crystal; method; remark; theoretical insulator gap [eV]
a-ZrO1.71N0.19/GaAs heterojunction; dielectric-dependent PBE0; "a learned potential made the glass; this method failed its lab check"; 4.737